Calculated properties

| Formula | Space group | Functional | Result |
|---|---|---|---|
| ScMgZrZn | P4mm, tetragonal | DFT (r2SCAN) | net magnetization 0.065 T; DOS spin polarization at E_F -11 % |
| C20H18CoN6O10 | P-1, triclinic | r²SCAN+rVV10 | net magnetization 0.068 T |
| TiTaV4 | F-43m, cubic | DFT (r2SCAN) | net magnetization 0.19 T; DOS spin polarization at E_F -37 % |
| ZrNi3Zn2 | P-3m1, trigonal | DFT (r2SCAN) | net magnetization 0.013 T; DOS spin polarization at E_F 2 % |